First-principles data

With r2SCAN+U, we obtain for K2FeF5 (C2/m) a root-mean-square displacement of K along one axis at 0 K of 0.061 angstrom, a root-mean-square displacement of Fe along one axis at 0 K of 0.042 angstrom and a root-mean-square displacement of F along one axis at 0 K of 0.070 angstrom.

With r2SCAN+rVV10, we obtain for ZrTiS4 (P2/m, no. 10) a root-mean-square displacement of Zr along one axis at 0 K of 0.043 angstrom, a root-mean-square displacement of Ti along one axis at 0 K of 0.054 angstrom and a root-mean-square displacement of S along one axis at 0 K of 0.050 angstrom.

Calculations on Na3InCl6 (P-31c) with r2SCAN+rVV10 yield a root-mean-square displacement of Na along one axis at 0 K of 0.075 angstrom, a root-mean-square displacement of In along one axis at 0 K of 0.044 angstrom and a root-mean-square displacement of Cl along one axis at 0 K of 0.065 angstrom.

Calculations on Na6PbO5 (I4mm, no. 107) with r²SCAN yield a root-mean-square displacement of Na along one axis at 0 K of 0.064 angstrom, a root-mean-square displacement of Pb along one axis at 0 K of 0.029 angstrom and a root-mean-square displacement of O along one axis at 0 K of 0.063 angstrom.

Calculations on AgB3O5 (Pna21) with r²SCAN yield a root-mean-square displacement of Ag along one axis at 0 K of 0.044 angstrom, a root-mean-square displacement of B along one axis at 0 K of 0.050 angstrom and a root-mean-square displacement of O along one axis at 0 K of 0.052 angstrom.

Calculations on YIn(PO4)2 (I-4m2, no. 119) with r²SCAN yield a root-mean-square displacement of Y along one axis at 0 K of 0.033 angstrom, a root-mean-square displacement of In along one axis at 0 K of 0.034 angstrom, a root-mean-square displacement of P along one axis at 0 K of 0.038 angstrom and a root-mean-square displacement of O along one axis at 0 K of 0.056 angstrom.

With r²SCAN, we obtain for CsRb3Mg2Pb2 (Pm) a root-mean-square displacement of Cs along one axis at 0 K of 0.056 angstrom, a root-mean-square displacement of Rb along one axis at 0 K of 0.065 angstrom, a root-mean-square displacement of Mg along one axis at 0 K of 0.073 angstrom and a root-mean-square displacement of Pb along one axis at 0 K of 0.046 angstrom.

Calculations on NiTi4S8 (C2/m) with r²SCAN yield a root-mean-square displacement of Ni along one axis at 0 K of 0.048 angstrom, a root-mean-square displacement of Ti along one axis at 0 K of 0.047 angstrom and a root-mean-square displacement of S along one axis at 0 K of 0.048 angstrom.

Calculations on Sc3CuO (Cmcm, no. 63) with r²SCAN yield a root-mean-square displacement of Sc along one axis at 0 K of 0.045 angstrom, a root-mean-square displacement of Cu along one axis at 0 K of 0.047 angstrom and a root-mean-square displacement of O along one axis at 0 K of 0.058 angstrom.

Calculations on La3HfSb5 (P63/mcm, no. 193) with r2SCAN+rVV10 yield a root-mean-square displacement of La along one axis at 0 K of 0.037 angstrom, a root-mean-square displacement of Hf along one axis at 0 K of 0.032 angstrom and a root-mean-square displacement of Sb along one axis at 0 K of 0.038 angstrom.

With r²SCAN, we obtain for CuMg(SO4)2 (P21/c, no. 14) a root-mean-square displacement of Cu along one axis at 0 K of 0.045 angstrom, a root-mean-square displacement of Mg along one axis at 0 K of 0.052 angstrom, a root-mean-square displacement of S along one axis at 0 K of 0.040 angstrom and a root-mean-square displacement of O along one axis at 0 K of 0.059 angstrom.

With r²SCAN, we obtain for K(H3PO4)(H2PO4) (P21/c, no. 14) a root-mean-square displacement of K along one axis at 0 K of 0.069 angstrom, a root-mean-square displacement of H along one axis at 0 K of 0.130 angstrom, a root-mean-square displacement of P along one axis at 0 K of 0.053 angstrom and a root-mean-square displacement of O along one axis at 0 K of 0.075 angstrom.